Calculated properties

When orthorhombic ZrTe5 (#63) is calculated with r2SCAN+rVV10, the volume of the conventional unit cell (24 atoms) is 813.6 Å³ and the volume per atom is 33.90 Å³.